Calculated properties

Compound & Symmetry & System & Functional & Remark & Result \\
\hline
CoNi$_{3}$Si$_{4}$ & #6 & - & r²SCAN+DMFT at 600 K with a fixed double counting & - & magnetic ions' share of the states at the poorer edge of the gap by DMFT, taken as 0 if there is no gap or a wide band sets it 0.00 % \\
SrMnS$_{2}$ & #14 & - & r2SCAN & - & electron density of states mass 1.0 m_e; effective density of conduction states at 300 K 2.6e+19 per cm³; distance to the next conduction band of its spin 0.16 eV; hole mass 2.1 m_e; hole density of states mass 3.5 m_e; effective density of valence states at 300 K 1.6e+20 per cm³ \\
ceria (CeO$_{2}$) & #225 & +4.5% shear, axes [001] and [110] & optB88-vdW & - & energy relative to the unstrained cell 1.612 meV/atom; shear stress 1.000 GPa \\
MgTe$_{9}$ & #5 & - & HSE06 & - & calculated band gap 0.94 eV \\
InIr2Te3 & P-3m1 & - & r²SCAN+rVV10 & - & interband ε2 (3 eV) 14; interband ε2 (5 eV) 8.3 \\
Rb2MgZnP2 & Ibam & - & r²SCAN+rVV10 & - & nearest neighbours (Zn–P) 2.53 Å; nearest neighbours (Mg–P) 2.61 Å; nearest neighbours (Rb–P) 3.30 Å \\
amorphous As26In12Te62 & - & - & r²SCAN+rVV10 & a learned potential made the glass & density 5.554 g/cm³; Young's modulus 21.591 GPa; mean coordination 2.767; mean bond length 2.752 Å; formation energy -0.012 eV/atom \\
Sc3PtZn2 & P-3m1 & (20-21) surface & r2SCAN & - & work function 3.39 eV \\